Calculated properties

[DFT-r2SCAN] La2Rh4InGa3 (space group P-4m2): calculated bandgap = 0.00 eV